Computed values

intermetallic La6RuAg2 (#14) was studied in r2SCAN, where its volume equals 31 Å3/atom.

NiTe2/single-layer WSSe (Se side down) was studied in r²SCAN+rVV10, where its ideal work of separation (unrelaxed) equals 0.294 J/m2, its vertical separation d_z at the interface equals 3.576 Å, its contact work function equals 4.653 eV and its VL shift on addition of the two-dimensional layer equals 0.586 eV.

La2OCl3 (#12) was studied in r²SCAN+rVV10, where its energy above the hull (EAH) equals 26 meV/atom, its cohesive energy equals 5.59 eV/atom and its ρ equals 4.38 g/cm³.

BaMgSbF (#129) was studied in r²SCAN and r²SCAN+rVV10, where its electronic dielectric constant equals 6.31, its ionic contribution to the dielectric constant equals 7.33, its real part of the refractive index equals 2.51, its refractive index anisotropy (Δn) equals 0.385, its sub-gap reflectivity R equals 0.185 and its electronic polarizability equals 15.6 Å³ per formula unit.

Cmcm AgCuS(110) on Pm-3m LaAlO3(110), fit 2 was studied in r²SCAN+rVV10, where its work of separation per unit area equals 0.739 J/m2, its shortest interatomic distance across the interface equals 1.95 Å and its interface dipole equals 1.20 eV.

PbCo(SeO3)2 (#33) was studied in r²SCAN+U, where its average net Bader charge per Pb atom equals 1.49 e, its average net Bader charge per Co atom equals 1.47 e, its average net Bader charge per Se atom equals 2.03 e and its average net Bader charge per O atom equals -1.17 e.

Within r²SCAN+U+rVV10, the cesium rubidium manganese bromide CsRb2MnBr5 (#140) is found to have a T_N of 1.0 K, a magnetic transition temperature (MFA) of 1.6 K, a paramagnetic Curie temperature θ_p of -1.6 K, a spin-wave bandwidth of 0.16 meV, a maximum magnon velocity of 0.15 km/s and a slowest spin-wave velocity v_sw of 0.07 km/s.

NiAsO2 (#166) was studied in HSE06, where its highest Ni on-site moment magnitude within atom-centered spheres equals 1.65 Bohr magnetons.

Tl2CeSb2S6 (C2/m) was studied in r²SCAN+rVV10, where its average Bader volume per Tl atom equals 31.2 Å3, its average Bader volume per Ce atom equals 18.7 Å3, its average Bader volume per Sb atom equals 20.0 Å3 and its average Bader volume per S atom equals 29.7 Å3.

Within r2SCAN, the barium zirconium nitride BaZrN2 (#129) is found to have a one-dimensional rms displacement of Ba atoms at 0 K of 0.039 Å, a one-dimensional rms displacement of Zr atoms at 0 K of 0.032 Å and a one-dimensional rms displacement of N atoms at 0 K of 0.062 Å.

the barium copper silver arsenide Ba2CuAgAs2 (#187) was studied in r²SCAN+rVV10, where its B/G equals 1.59, its speed of sound (longitudinal) equals 4.05 km/s, its transverse sound velocity equals 2.37 km/s, its average elastic wave velocity v_m equals 2.63 km/s, its Debye temperature θ_D equals 263 K and its theoretical minimum κ_L equals 0.56 W/m-K.

Within HSE06, the strontium nickel oxide SrNiO3 (#186) (-1.5% equibiaxial strain in (11-20)) is found to have a volume of 12 Å3/atom.

Within r2SCAN, intermetallic ZrAgCuSn (#216) is found to have a formation energy from the elements of 0.0 eV/atom.

the silver manganese sulfide AgMn2S4 (#10) was studied in r2SCAN, where its shortest Mn–S bond length equals 2.37 Å and its shortest Ag–S bond length equals 2.59 Å.

Fm-3m Ag(111) on P-3m1 ZrS2(0001) was studied in r²SCAN+rVV10 with HSE06 band edges (remark: this method failed a lab check: a barrier's change between two metals on one substrate), where its Φ_Bn equals 0.21 eV and its Φ_Bp equals 1.46 eV.

intermetallic Mg3Y4Co2 (#10) (uniaxial [100] strain of +1.5%) was studied in PBEsol, where its density of electronic states g(E) within roughly 0.2 eV on either side of the Fermi level equals 0.877 states/eV per atom, its E_strain equals 0.353 meV/atom and its axial stress under uniaxial loading (tensile positive) equals 0.440 GPa.

Within r²SCAN+rVV10, the calcium tin telluride Ca2SnTe3 (#71) is found to have a dE_g/dP of -31.8 meV/GPa, a calculated band-gap deformation potential dE_g/d ln V of 1.37 eV, a calculated change in the smallest direct energy gap per unit volumetric strain of 0.79 eV and a bulk modulus of 43.1 GPa.

Within r²SCAN+rVV10 with HSE06 band edges, I4/mcm Cr5B3(112) on C2/c LaNbO4(110) (remark: this method failed a lab check: a barrier's change between two metals on one substrate) is found to have a Φ_Bn of 0.92 eV and a Φ_Bp of 4.34 eV.

HfSe2Br2 (#12) was studied in G0W0 from r²SCAN, where its calculated difference between the direct and fundamental G0W0 band gaps without excitonic effects equals 0.02 eV.

Within r²SCAN+rVV10, Fdd2 PdF4(010) on P63mc ZnO(10-10) is found to have a work of separation per unit area of 1.37 J/m2, a shortest interatomic distance across the interface of 1.95 Å and an interface dipole of 4.28 eV.

the strontium tantalum oxide SrTa4O11 (#182) was studied in r²SCAN+U, scaled to measurement, where its r2SCAN+U-derived photon energy of Mn(II) emission equals 2.35 eV.

Within r²SCAN+rVV10, rhombohedral BiI3 is found to have a conduction-band effective mass parallel to the ab plane of 0.62 m0 and a conduction-band effective mass along c of 2.6 m0.

Within HSE06+D3(BJ), TaSnS3Se (P3m1) is found to have a softest optical mode frequency at q = 0 (negative if unstable) of -70.94 cm⁻¹.

Ta8Ir8Cu3Ga3Sn5 (#160) was studied in TASK, where its TASK-calculated energy separation between the lowest direct gap and the fundamental gap equals 0.00 eV.

Within HSE06, GaAl4PAs4 (#44) is found to have a unit-cell edge length a of 3.990 Å, a length of lattice vector b of 19.94 Å, a cell parameter along the c axis of 5.636 Å, a ρ of 3.765 g/cm³, a ⟨d_NN⟩ of 2.424 Å and a closest atom–atom distance of 2.375 Å.

Within r²SCAN+rVV10, CoSn2 (101) [I4/mcm] deposited on AlN (11-20) [P63mc], fit 4 (remark: this method failed a lab check: work of separation) is found to have a work of separation per unit area of 1.07 J/m2.

Within r²SCAN+rVV10, CuC3N4H5S (#14) is found to have a magnetic moment per atom of 0.0 μB/atom.

the barium silver bismuth selenide BaAgBiSe3 (#11) was studied in r²SCAN+rVV10, where its dE_g/dP equals 37.6 meV/GPa, its calculated band-gap deformation potential dE_g/d ln V equals -1.52 eV, its calculated change in the smallest direct energy gap per unit volumetric strain equals -2.24 eV and its bulk modulus equals 40.3 GPa.

Within DD-RSH-CAM, In on the Cd site (In_{Cd}) in Cu2CdGeSe2S2 (#42) is found to have an ε(1+/0) − E_v of 1.58 eV and an E_c − ε(1+/0) of 0.01 eV.

ordered SnS0.6Te0.4 (#71) was studied in LDA, where its formation energy from the elements equals -0.3 eV/atom.

AlAsS3 (#12) was studied in r²SCAN+rVV10 (remark: elastically unstable), where its single-crystal elastic constant C11 equals 24.8 GPa, its single-crystal elastic constant C12 equals 12.0 GPa, its single-crystal elastic constant C13 equals 12.7 GPa, its single-crystal elastic constant C22 equals 137 GPa, its single-crystal elastic constant C23 equals 12.9 GPa and its single-crystal elastic constant C33 equals 39.7 GPa.

The 121Sb Mössbauer spectrum of yttrium copper antimonide Y2Cu2Sb (#127) was studied in r2SCAN, where its isomer shift (IS) at the Sb site relative to InSb equals 1.50 mm/s, its quadrupole coupling eQV_zz at the Sb site equals 7.56 mm/s, its main component V_zz of the EFG tensor at Sb equals -17.2 ×10²¹ V/m² and its asymmetry parameter η of the Sb EFG tensor equals 0.00.